{"compound": "WLa2O6", "space_group": "P2_12_12_1, orthorhombic", "method": "r2SCAN shifted to the HSE06 gap", "index of refraction along a at a wavelength of 589 nm": 2.13, "index of refraction along b at a wavelength of 589 nm": 2.12, "refractive index nc at 589 nm": 2.12}
{"compound": "WRu5", "space_group": "P-62m", "method": "PBEsol", "C33 [GPa]": 684.9, "C44 [GPa]": 199.0, "ν_VRH": 0.254, "isotropic aggregate VP [km/s]": 6.632, "shear sound speed (polycrystalline) [km/s]": 3.810, "elastic-constant Debye temperature TD [K]": 526.5}
{"compound": "CoTaHf", "space_group": "Fmmm, orthorhombic", "method": "r2SCAN", "formation enthalpy [eV/atom]": -0.17}
{"compound": "AgPdGaO4", "space_group": "Imma", "method": "r2SCAN", "strongest IR peak position [1/cm]": 469, "integrated molar absorption coefficient of the strongest IR band [km/mol]": 997, "total infrared absorption intensity [km/mol]": 3730, "maximum polar-mode LO frequency ωLO [1/cm]": 642}